1. BiInO3 in Pnma: r²SCAN shifted to the HSE06 gap RI at 589 nm (along a) 2.39, real part of the refractive index for E ∥ b at 589 nm 2.41, c-axis refractive index at 589 nm 2.43
2. SrGe2P2 in P42mc, #105: r²SCAN shifted to the HSE06 gap RI at 589 nm (polarization ⊥ c) 4.18, c-axis refractive index at 589 nm 3.86